First-principles data

## Mn2CoNi (Fm-3m)
G0W0@PBEsol results
lifetime of electrons at 2 eV by G0W0 from PBEsol: 4.2 fs
inelastic mean free path of electrons at 2 eV by G0W0 from PBEsol: 1.5 nm
inelastic mean free path of electrons at 5 eV by G0W0 from PBEsol: 0.9 nm
lifetime of holes at 2 eV by G0W0 from PBEsol: 4.4 fs
inelastic mean free path of holes at 2 eV by G0W0 from PBEsol: 0.8 nm
ratio of majority to minority electrons' paths at 2 eV by G0W0 from PBEsol: 13.9